First-principles data

| Compound | Space group | Theory | Remark | Result |
|---|---|---|---|---|
| cubic perovskite CsCaCl3 | Pm-3m | revPBE+D3 | - | unit cell volume (5 atoms) 160.2 Å³ |
| Al4NAs3 | Amm2 | GFN1-xTB (tight binding) | doubtful: it relaxed to a cell whose proportions differ from the given one's by over 8% | unit cell volume (16 atoms) 292.2 Å³; volume per atom 18.26 Å³ |
| CuC₆H₈O₄·2H₂O | P1̄ | r2SCAN+rVV10 | - | unit cell volume (Z = 1) 197.2 Å³ |
| intermetallic La₂CoGa₈ | P4/mmm | DFT (r2SCAN) | - | unit cell volume (Z = 1) 216.5 Å³ |
| Cs2Zn3N2S | P-1 | DFT (r2SCAN) | - | unit cell volume 402.7 Å³; number of formula units Z 2; volume per atom 25.17 Å³ |
| Ba2Si | Pnma | DFT-PBE | - | unit cell volume 469.7 Å³; number of atoms in the cell 12 |
| yttrium scandium aluminum nitride (Y₃Sc₃Al₂N₈) | R3m | PET-OMAD-S (machine-learned potential) | - | unit cell volume (hexagonal axes, Z = 3) 556.0 Å³ |
| intermetallic VCu₂ | P6/mmm | SevenNet-0 (machine-learned potential) | - | unit cell volume 36.67 Å³; number of formula units Z 1; volume per atom 12.22 Å³ |
| nickel scandium niobium oxide (Ni₂ScNbO₆) | P1̄ | r2SCAN+U | - | unit cell volume 868.8 Å³; number of formula units Z 8 |
| lithium cadmium germanide (Li₂CdGe) | Fm3̄m | DFT (r2SCAN) | - | unit cell volume 260.0 Å³; number of formula units Z 4; volume per atom 16.25 Å³ |
| lanthanum vanadium tantalum oxide (LaVTaO₆) | P312 | PET-OMat-S (machine-learned potential) | - | unit cell volume 123.4 Å³; number of atoms in the cell 9 |
| V2Al | I4/mcm | DFT (r2SCAN) | doubtful | unit cell volume 172.3 Å³; number of formula units Z 4 |